Computed values

When Ca2Ag5 [No. 72] is calculated with r2SCAN meta-GGA, the width of the hyperbolic range of photon energy is 0.00 eV, the chroma C* is 9, the lightness L* is 90, the redness a* is -1, the yellowness b* is 9 and the least plasma energy over polarisations is 4.19 eV.